crystal; space group; functional; result
monoclinic SnGeSi2O8; Pm; HSE06@PBE; calculated electronic band gap 4.30 eV
hexagonal ReRuB4; P-6m2; DFT (r2SCAN); magnetic moment 0.00 μB per atom